Task: estimate the r2SCAN+rVV10 result for SnHPO3·H2O (P1).
Answer: ΔE_f -1.43 eV atom⁻¹

Q: What does DFT (r2SCAN) give for orthorhombic Ag2BaSnTe4 (I222, No. 23)?
A: The ΔE_f is -0.66 eV atom⁻¹.

Q: What does hybrid DFT (HSE06) give for KBaInAs2 (Ima2)?
A: The ΔE_f is -0.80 eV atom⁻¹.

Task: estimate the r2SCAN+rVV10 result for triclinic Bi8B27O36F9 (P1, No. 1).
Answer: ΔE_f -2.34 eV atom⁻¹

Task: estimate the DFT (PBEsol) result for NaCl-type MgSe.
Answer: ΔE_f -1.27 eV atom⁻¹
As measured, it has a formation enthalpy of -272 kJ/mol (NaCl type (B1), 298 K).

Task: estimate the r2SCAN+rVV10 result for Na4CuAuSb2 (C2/m).
Answer: ΔE_f -0.44 eV atom⁻¹

Task: estimate the PET-OMAD-S (machine-learned potential) result for tetragonal SbBN2 (P-4m2, No. 115).
Answer: ΔE_f 0.27 eV atom⁻¹

Task: estimate the DFT (r2SCAN) result for monoclinic EuTiBO5 (C2/c, No. 15).
Answer: ΔE_f -3.05 eV atom⁻¹

Q: What does DFT (r2SCAN) give for orthorhombic LiRh2B2 (Fddd, No. 70)?
A: The ΔE_f is -0.35 eV atom⁻¹.

Q: What does DFT (r2SCAN) give for orthorhombic Na3VOS3 (Cmc21, No. 36)?
A: The ΔE_f is -1.57 eV atom⁻¹.

Task: estimate the LAK result for inverse perovskite Sc3AlC.
Answer: ΔE_f -0.68 eV atom⁻¹

Task: estimate the r2SCAN+rVV10 result for trigonal Mg2GeTeBr4 (P3m1, No. 156).
Answer: ΔE_f -1.27 eV atom⁻¹